Calculated properties

We ran r²SCAN on CaBe2Ge2-type LaNi2As2 and found that its superconducting gap is 0.69 meV, its gap spread is 150 %, its London penetration depth is 77 nm, its coherence length is 72 nm, its Sommerfeld coefficient with phonon enhancement is 9.0 mJ/(K² mol of formula units) and its states of both spins at Fermi level is 0.38 per eV per atom.
We ran r²SCAN on CaRh6As4 [P-6m2] and found that its superconducting gap is 0.21 meV, its gap spread is 45 %, its London penetration depth is 79 nm, its coherence length is 220 nm, its Sommerfeld coefficient with phonon enhancement is 19 mJ/(K² mol of formula units) and its states of both spins at Fermi level is 0.49 per eV per atom.